monoclinic Ag2 Ge1 Te3 (Cc); r²SCAN+rVV10; magnetic moment: 0.00 μB per formula unit
rhombohedral Ni2 Sb1 Te2 (R3m); r²SCAN+rVV10; magnetic moment: 0.00 μB per formula unit